RPBE run on Sr2TiNbO6 (P4/mmm, No. 123) finished: unit cell volume = 131.1 Å³, number of formula units Z = 1
PET-MAD-S 1.6 (machine-learned potential) run on InZr2Ti (P4/mmm, No. 123) finished: unit-cell volume = 85.44 Å³, number of formula units Z = 1
r²SCAN run on Ca3Au8Sb3 (C2/m) finished: conventional cell volume (Z = 2) = 626.9 Å³
GGA-PBEsol run on L21 ScCu2In finished: unit-cell volume (Z = 4) = 252.0 Å³
GGA-PBEsol run on Zr3Sc3Ru2Pt4 (I4/mmm, No. 139) finished: unit cell volume = 415.4 Å³, number of formula units Z = 2
MACE-MPA-0 (machine-learned potential) run on Al3V3As8 (P-6, No. 174) finished: conventional cell volume (14 atoms) = 363.9 Å³
r²SCAN run on TiNiCu2 (P21/m) finished: cell volume = 98.96 Å³, number of formula units Z = 2
PBE+D3(BJ) run on Ga4NPAs2 (Pmm2, No. 25) finished: unit cell volume = 171.0 Å³, number of atoms in the cell = 8, volume per atom = 21.37 Å³